Calculated properties

Task: estimate the r2SCAN-L result for Ca5Pt4 (space group C2/m) (remark: doubtful: the k-mesh, or the interpolation on it, may be too coarse).
Answer: density of states within about 0.2 eV of the Fermi level 0.276 states/eV per atom

Q: What does r²SCAN give for a (10-10) film of Ti4Nb3Pt2 (about 8 Å thick (on the ordered crystal's own axes), with Au for the outermost Pt)?
A: The density of states within about 0.2 eV of the Fermi level is 1.038 states/eV per atom.

Task: estimate the rVV10 result for Pt5Cd (space group No. 65).
Answer: density of states within about 0.2 eV of the Fermi level 0.951 states/eV per atom

Q: What does LDA give for BaPt2Ni (space group R-3m) (on the lattice of BaIr2Ni)?
A: The density of states within about 0.2 eV of the Fermi level is 0.766 states/eV per atom and the mean Fermi velocity is 4.484 10⁵ m/s.